Simulation summary

Cs3KNiO4 (Cm) was studied in GGA-PBEsol (remark: another spin order may be lower), where its magnetic moment equals 2.00 μB per formula unit.